Simulation summary

ScHfN2 (R-3m)
functional: SG4
unit cell volume (hexagonal axes, 12 atoms): 134.7 Å³
volume per atom: 11.22 Å³

Nb8Ta (I4/mmm)
functional: MACE-MPA-0 (machine-learned potential)
unit cell volume: 328.9 Å³
number of atoms in the cell: 18